First-principles data

formula & symmetry & functional & cell volume [Å³] & number of formula units Z \\
\hline
Ba₃SmIr₂O₉ & P6₃/mmc & r²SCAN & 447.9 & 2 \\